Within r2SCAN+rVV10, CrUS4 (P2/m) is found to have a calculated bandgap of 0.75 eV.
Within HSE06 with spin–orbit coupling, Bi2Cu2O2TeS (P4mm) is found to have a S (undoped, 300 K) of 39 μV K⁻¹, a S (undoped, 600 K) of 31 μV K⁻¹ and a S (undoped, 900 K) of 17 μV K⁻¹.
C24H28Co2 (P-1) was studied in r2SCAN+rVV10, where its C–H nearest-neighbor distance equals 1.08 Å, its dNN(C–C) equals 1.42 Å and its Co–C nearest-neighbor distance equals 1.99 Å.
Within r2SCAN, double perovskite Sr2GdRuO6 is found to have an energy above the convex hull of 0.0 meV per atom, a cohesive energy of 5.78 eV atom⁻¹ and a crystal density of 6.32 g/cm^3.